First-principles data

rhombohedral Mo4Zr2Sc3C9 (R-3m, no. 166) by r2SCAN -> magnetization M 0.00 μB per atom
orthorhombic Ru2Ge (Pnma, no. 62) by r2SCAN -> principal EFG component V_zz at the Ge site 6.76 ×10²¹ V/m², electric field gradient asymmetry η at the germanium nucleus 0.12, size of the Ge NMR quadrupolar coupling C_Q 32.0 MHz, frequency of the uppermost Ge NQR line 5.33 MHz
Ag2Al2Te3Se (C2), interstitial H, in the growth that favours it most by r²SCAN+rVV10 with HSE06 band edges -> formation energy at the VBM for charge state +1 0.97 eV, formation energy at the VBM for charge state -1 2.59 eV
PuIn (P4/mmm) by r2SCAN -> width of the photon-energy interval showing hyperbolic behaviour 0.00 eV, CIE 1976 a,b chroma 2, L* 81, a* 0.00, yellowness (b*) 2, smallest eigenvalue of the plasma frequency tensor 1.67 eV
ZnIn2SiN4 (Pc) by HSE06 -> theoretical minimum direct energy gap 2.30 eV
tetragonal In2CuSrGe (I4mm, no. 107) by PET-MAD-S 1.6 (machine-learned potential) -> VRH shear modulus G 33.96 GPa, isotropic Young's modulus in the Voigt–Reuss–Hill (VRH) scheme 85.71 GPa, c11 101.6 GPa, c12 30.19 GPa, c13 43.03 GPa, c33 106.2 GPa
InAlO3 (P21/m) by MACE-MPA-0 (machine-learned potential) -> lowest zone-center optical phonon frequency (negative if imaginary) 82.94 cm⁻¹
monoclinic HgPb2O2Cl2 (C2/m, no. 12), for T = 300 K by r²SCAN+rVV10 -> single-grain lattice thermal conductivity κ_l (a axis, 100 nm grain) 1.1 W m-1 K-1, κ_L along b in a single 100 nm grain 1.0 W m-1 K-1, κ_L ∥ c (within one 100 nm grain) 0.70 W m-1 K-1